Computed values

cubic ThTe(110)/orthorhombic CsPbBr3(010) stack by r2SCAN+rVV10 => shortest distance across 2.95 Å